DFT results

Crystal & Space group & System & Functional & Hole mobility μ_h normal to the plane of strain at 300 K [cm²/Vs] \\
\hline
SiGe & P-6m2, no. 187 & under biaxial strain of +0.5% in the (0001) plane & PBEsol on HSE06 bands with spin–orbit coupling & 1907 \\